With DFT-PBEsol, we obtain for kesterite Cu2ZnSiS4 [I-4, #82] a lowest q = 0 optical phonon frequency ν_opt (minus sign if imaginary) of 79.82 cm-1, an isotropic average of the lattice thermal conductivity tensor at room temperature of 8.523 W/m-K, an in-plane (⊥ c) lattice thermal conductivity at room temperature of 8.484 W/m-K, a lattice thermal conductivity parallel to c (300 K) of 8.601 W/m-K and an isotopically pure lattice thermal conductivity κ_pure at room temperature, averaged over x, y and z of 8.606 W/m-K. Calculations on tetragonal AgAu5Cd2 [I4/mmm, #139] (on the lattice of AgAu5In2) with DFT-r2SCAN yield a lowest q = 0 optical phonon frequency ν_opt (minus sign if imaginary) of 27.08 cm-1. Calculations on cubic Ti3PbB [Pm-3m, #221] with DFT (LDA) yield a lowest q = 0 optical phonon frequency ν_opt (minus sign if imaginary) of 138.0 cm-1. Calculations on Ga2Al5As2Sb5 [R3m] (+2.4% uniaxial strain along [0001]) with DFT-r2SCAN yield a lowest q = 0 optical phonon frequency ν_opt (minus sign if imaginary) of 30.96 cm-1. Calculations on CrFe2Pd2 [I4/mmm] with DFT-r2SCAN (remark: doubtful) yield a lowest q = 0 optical phonon frequency ν_opt (minus sign if imaginary) of 93.70 cm-1. With HSEsol, we obtain for cubic ZrFeRhGa [F-43m, #216] a lowest q = 0 optical phonon frequency ν_opt (minus sign if imaginary) of 199.3 cm-1. Calculations on hexagonal YNi2In [P63/mmc, #194] with DFT-PBEsol yield a lowest q = 0 optical phonon frequency ν_opt (minus sign if imaginary) of 83.72 cm-1. With PET-MAD-S 1.6+D3(BJ) (machine-learned potential), we obtain for tetragonal BaLaTe2F [P4/nmm, #129] a lowest q = 0 optical phonon frequency ν_opt (minus sign if imaginary) of 26.89 cm-1. With DFT-HSE06, we obtain for orthorhombic CaZr2SO8 [Cmmm, #65] a lowest q = 0 optical phonon frequency ν_opt (minus sign if imaginary) of 60.68 cm-1. With DFT-PBEsol, we obtain for triclinic Cu2HgBrCl2I [P1, #1] (+1.6% biaxial strain in the (001) plane) a lowest q = 0 optical phonon frequency ν_opt (minus sign if imaginary) of 29.08 cm-1. Calculations on tetragonal YPt3P [P4mm, #99] (-3% biaxial strain in the (001) plane, other dimensions held) with DFT-PBEsol yield a lowest q = 0 optical phonon frequency ν_opt (minus sign if imaginary) of 91.53 cm-1. Calculations on RuAuZn2 [P4/mmm] with DFT-r2SCAN yield a lowest q = 0 optical phonon frequency ν_opt (minus sign if imaginary) of 100.7 cm-1, an ab-plane electron-phonon resistivity at room temperature of 5.137 μΩ·cm, a phonon-induced electrical resistivity in the c direction at room temperature of 12.11 μΩ·cm, an electron-phonon coupling strength λ of 0.147 and a mean free path l_e of conduction electrons at room temperature of 20.20 nm. With DFT-HSE06, we obtain for tetragonal Au2InZn3 [P-4m2, #115] a lowest q = 0 optical phonon frequency ν_opt (minus sign if imaginary) of 50.16 cm-1. Calculations on tetragonal Ga4NP2As [I-42m, #121] (+5.4% shear strain between [110] and [001]) with GFN1-xTB (tight binding) yield a lowest q = 0 optical phonon frequency ν_opt (minus sign if imaginary) of 86.07 cm-1. Calculations on monoclinic ordered Sn0.125Si0.875 [Cm, #8] with GFN1-xTB (tight binding) yield a lowest q = 0 optical phonon frequency ν_opt (minus sign if imaginary) of 56.62 cm-1. With DFT-PBEsol, we obtain for monoclinic Ba2LaTaO6 [C2/m, #12] (-2% biaxial strain in the (001) plane) a lowest q = 0 optical phonon frequency ν_opt (minus sign if imaginary) of 85.45 cm-1, an average electronic part of the relative permittivity of 4.765 and a long-wavelength refractive index n_∞ averaged over polarisation directions of 2.183.